Crystal	Space group	Method	Result
tetragonal RhSbO$_4$	I4$_1$md, No. 109	r²SCAN	unit cell volume 268.1 Å³; number of atoms in the cell 24; volume per atom 11.17 Å³
tetragonal Ca-La-Ga compound CaLa$_2$Ga$_3$	P4/mmm, No. 123	OFR2	unit cell volume (Z = 1) 150.3 Å³
trigonal SiS$_2$	P3$_2$21, No. 154	LDA	unit cell volume (Z = 3) 182.6 Å³; volume per atom 20.29 Å³
cubic double perovskite NbInPb$_2$O$_6$	-	HSE06	cell volume 548.9 Å³; number of formula units Z 4
cubic barium erbium ruthenium oxide Ba$_2$ErRuO$_6$	Fm-3m, No. 225	r²SCAN	unit cell volume 574.4 Å³; number of formula units Z 4
rhombohedral LiSiNO	R3m, No. 160	LDA	unit cell volume (hexagonal axes, 12 atoms) 112.6 Å³
cubic Ba-In-Bi compound Ba$_4$InBi$_4$	P-43n, No. 218	r²SCAN	unit-cell volume (72 atoms) 3139 Å³; volume per atom 43.60 Å³
Ti	Fm-3m	PBEsol	unit cell volume (4 atoms) 66.87 Å³; volume per atom 16.72 Å³